Formula & Space group & Theory & Result \\
\hline
Cd2Zn4(NH2)3F9 & P21 & derived from HSE06, and from the study of self-trapping (r²SCAN, with the carrier's self-interaction removed), with any spin-orbit correction & computed band gap, with any spin-orbit shift, less the depth of the self-trapped hole's level 2.22 eV \\
NbRuSi$_2$ & Pnnm, no. 58 & r2SCAN meta-GGA & density 7.26 g/cm³; energy above competing phases 23 meV/atom; cohesive energy 6.17 eV/atom; states at Fermi level 0.35 per eV per atom \\